Computed values

1. TiPdSi2 (Pmc21): GGA-PBEsol unit cell volume (Z = 2) 115.7 Å³
2. Y4ZrSi3 (P-31m): r²SCAN unit cell volume 375.5 Å³, number of formula units Z 2, volume per atom 23.47 Å³
3. Sn3CdS4 (Pm-3m): r²SCAN unit cell volume 187.3 Å³, number of formula units Z 1
4. InGaGe2O7 (Imma): HSE unit cell volume 438.1 Å³, number of formula units Z 4
5. NaLi3Ag2S3 (Ama2): GGA-PBE unit cell volume (36 atoms) 700.6 Å³
6. Hf4TiN5 (I4/m): r2SCAN+D3(BJ) unit cell volume (20 atoms) 222.8 Å³, volume per atom 11.14 Å³
7. SbTe (P-3m1): vdW-DF-cx unit cell volume (Z = 6) 378.8 Å³
8. SrAg2TeSe (P3m1): r2SCAN+rVV10 unit cell volume 132.8 Å³, number of atoms in the cell 5, volume per atom 26.57 Å³
9. YTe2 (P4/nmm): r2SCAN+rVV10 unit cell volume 173.5 Å³, number of formula units Z 2
10. AuGeTaO5 (C2/c): MACE-MPA-0 (machine-learned potential) unit cell volume (32 atoms) 460.7 Å³
11. Ni7GeSb2P2 (I4/mmm): r²SCAN unit cell volume 346.8 Å³, number of formula units Z 2
12. NiMg3 (Pm-3m): PET-OMat-S (machine-learned potential) unit cell volume (Z = 1) 70.38 Å³
13. Mg2PbSe2S (C2/m): LDA unit cell volume 256.1 Å³, number of formula units Z 2
14. Ta5MoN6 (P-6): r2SCAN+SOC unit cell volume 135.3 Å³, number of formula units Z 1
15. Co2Ni (P-3m1): PET-OMat-S (machine-learned potential) unit cell volume 32.40 Å³, number of atoms in the cell 3, volume per atom 10.80 Å³
16. Hf2AgIn (P4/mmm): r²SCAN unit cell volume (4 atoms) 81.04 Å³
17. rubidium lithium molybdate (Cc): r²SCAN unit cell volume (Z = 4) 515.8 Å³
18. Y3N2 (P-3m1): r2SCAN+SOC unit cell volume (5 atoms) 92.08 Å³
19. CsMn2AsS (Cmcm): GGA-PBE unit cell volume 494.6 Å³, number of atoms in the cell 20
20. Ti8VCr3Sn4 (P-43m): r²SCAN unit cell volume (16 atoms) 277.0 Å³
21. CdZn3Si4As8 (P1): HSE unit cell volume (16 atoms) 355.4 Å³
22. CuMnSb (I-4m2): MACE-MPA-0 (machine-learned potential) unit cell volume 114.2 Å³, number of formula units Z 2, volume per atom 19.04 Å³
23. AlPd3 (R-3m): HSE unit cell volume (hexagonal axes) 174.2 Å³, number of atoms in the cell 12, volume per atom 14.52 Å³
24. NaNbO2 (P-6m2): HSE unit cell volume (Z = 1) 43.48 Å³, volume per atom 10.87 Å³